Formula; Space group; Functional; Result
rock-salt YAs; Fm-3m; GGA-PBEsol; "unit cell volume 190.2 Å³; number of atoms in the cell 8; volume per atom 23.77 Å³"
Al3As2B3N4; Amm2; r2SCAN+D3(BJ); unit-cell volume (Z = 2) 326.2 Å³
Cu5Sc; F-43m; HISS; unit cell volume (24 atoms) 328.5 Å³
RuSe3Sr; Pm-3m; GGA-PBE; unit cell volume (Z = 1) 123.5 Å³
Ag3Mn6O13; C2/m; PBE+U; "unit cell volume 506.9 Å³; number of atoms in the cell 44; volume per atom 11.52 Å³"
Al3CaCu2; P6/mmm; r²SCAN; "unit-cell volume 101.6 Å³; number of formula units Z 1"
C6H5FN2O2; P21/c; r2SCAN+rVV10; cell volume (Z = 4) 588.2 Å³
LaN5TiZr2; P21; r²SCAN; "conventional cell volume 238.5 Å³; number of formula units Z 2"
ordered WS1.5Se0.5; P2/m; PBE+D3(BJ); "cell volume V 216.0 Å³; number of atoms in the cell 12"
Ca3SSe2; P-3m1; r²SCAN; volume of the conventional unit cell (6 atoms) 151.2 Å³
B1 zirconium nitride; -; r²SCAN; "unit cell volume 96.58 Å³; number of atoms in the cell 8; volume per atom 12.07 Å³"
GeMoSiV; Pmm2; OFR2; volume of the unit cell (Z = 2) 115.7 Å³
AgHg2InSe4; I-42m; GGA-PBEsol; "unit cell volume 448.9 Å³; number of formula units Z 2"
As4Ca2Co3; P4mm; GGA-PBEsol; "unit cell volume (9 atoms) 150.7 Å³; volume per atom 16.75 Å³"
rocksalt zinc oxide; Fm-3m; GGA-PBEsol; "cell volume 78.08 Å³; number of formula units Z 4; volume per atom 9.760 Å³"
HoTl; Pm-3m; GGA-PBE; cell volume V (2 atoms) 54.18 Å³
RbKPb2Cl6; P4/mmm; LDA; "cell volume 331.9 Å³; number of formula units Z 1"
In2N3Nb2Ti2; R-3m; r²SCAN; "conventional cell volume (hexagonal axes) 369.1 Å³; number of formula units Z 3"
Ba6PdSr2; Fm-3m; GGA-PBEsol; cell volume V (Z = 4) 1932 Å³
lutetium oxychloride; R-3m; r²SCAN; "volume of the conventional unit cell (hexagonal axes) 342.2 Å³; number of formula units Z 6"
N2SSc3; Immm; GGA-PBEsol; unit cell volume (Z = 2) 157.0 Å³
LiNaO; Cmmm; HISS; volume of the unit cell (12 atoms) 148.1 Å³
Be7Cd24HgO32; Cm; HSE06; "unit cell volume (128 atoms) 1736 Å³; volume per atom 13.56 Å³"
AgCu3Ir; Cm; r²SCAN; "cell volume V 133.4 Å³; number of atoms in the cell 10"
Cu2Pd4SiY; R-3m; PET-OMAD-S (machine-learned potential); conventional cell volume (hexagonal axes, Z = 3) 356.6 Å³
Cl2K; C2/m; MACE-MPA-0 (machine-learned potential); unit cell volume (Z = 4) 421.9 Å³
Cl5CsK4; Immm; r²SCAN; "unit-cell volume 673.6 Å³; number of formula units Z 2; volume per atom 33.68 Å³"
Mo2Si2V; P4/mbm; SCAN+rVV10; unit-cell volume (10 atoms) 137.2 Å³
Ni3Sn; P63/mmc; GGA-PBEsol; "unit cell volume 99.43 Å³; number of formula units Z 2"
Ag4LaSi2; I4/mmm; r²SCAN; volume of the unit cell (14 atoms) 267.3 Å³
palladium monogermanide; P4/nmm; GGA-PBEsol; unit cell volume (4 atoms) 61.37 Å³
As2HfLa; R-3m; rMS-RPBEl; conventional cell volume (hexagonal axes, Z = 3) 285.2 Å³